- MnNiP2Sc (I-4m2): r²SCAN unit cell volume (10 atoms) 135.5 Å³